When the (010) face of orthorhombic CoPt₃Ni₂ [Cmmm] (5.7 Å thick layer) is calculated with PBEsol, the average nearest-neighbor distance is 2.572 angstrom, the separation of the film's two opposite outermost atomic planes is 3.733 angstrom and the shortest interatomic distance d_min is 2.554 angstrom.
We ran HSE06 on cubic In₃CrF₆ [Fm3̄m] and found that its computed direct band gap is 2.78 eV.
When Fm-3m TbTe(100) on P21/c La2SiO5(010) is calculated with r²SCAN+rVV10 with HSE06 band edges (remark: this method failed a lab check: a barrier's change between two metals on one substrate; 4f levels left out), the Schottky barrier to the conduction band is 1.04 eV and the Schottky barrier to the valence band is 5.20 eV.
We ran r2SCAN on tetragonal Ca₄Bi₂O [I4/mmm] (strained +2.25% in shear between [001] and [110]) and found that its strain energy per atom is 1.193 meV per atom and its shear stress is 0.643 GPa.
We ran r2SCAN on hexagonal BaPdO₃ [P6₃cm] and found that its main component Vzz of the EFG tensor at Ba is 8.89 ×10²¹ V/m², its η of the EFG at Ba is 0.06, its abs(CQ) for Ba is 50.7 MHz and its highest-frequency Ba NQR line is 25.4 MHz.
We ran r²SCAN+rVV10 on P4₂/mnm FeF₂(101) grown on C2/c CaAl₄O₇(100) and found that its interface separation energy is 1.31 J m⁻², its shortest nearest-neighbour distance across the interface is 1.81 angstrom and its interface dipole potential is 1.36 eV.
We ran HSE06 on SnGeTe2 [Pmc21] and found that its computed direct band gap is 0.97 eV.
We ran r2SCAN on Rh2Pt9Zn [P4/mmm] and found that its magnetic moment is 0.0 μ_B/atom.